DFT results

| compound | space group | case | theory | volume [Å3/atom] |
|---|---|---|---|---|
| CeYS<sub>2</sub> | R-3m | - | DFT (r2SCAN) | 22.7 |
| CaGa<sub>2</sub>P<sub>2</sub> | R-3m | - | HSE06+D3 | 20.2 |
| MgCo<sub>4</sub>Sn<sub>6</sub> | I-42m | - | DFT (r2SCAN) | 18.4 |
| Ti<sub>2</sub>CSb | R-3m | - | DFT (r2SCAN) | 15.2 |
| AgSc<sub>5</sub>S<sub>8</sub> | F-43m | - | DFT (r2SCAN) | 22.1 |
| Pd<sub>2</sub>CrSe<sub>2</sub> | Ibam | - | DFT (r2SCAN) | 17.0 |
| Be<sub>10</sub>O<sub>7</sub>N<sub>2</sub> | R3m | - | DFT (r2SCAN) | 6.9 |
| Ti<sub>2</sub>MoAs<sub>5</sub> | C2/m | - | r2SCAN+rVV10 | 16.9 |
| MgSn5 | P-6m2 | - | r2SCAN+rVV10 | 25.7 |
| C13H10N4Te5 | C2 | +0.75% biaxial strain in the (010) plane | HSE06+D3 | 15.3 |
| PbCd<sub>2</sub>SSe<sub>2</sub> | Imm2 | - | PET-OMat-S (machine-learned potential) | 31.9 |
| LaNi<sub>2</sub>Rh<sub>5</sub>B<sub>2</sub> | Cmmm | - | DFT (PBEsol) | 12.8 |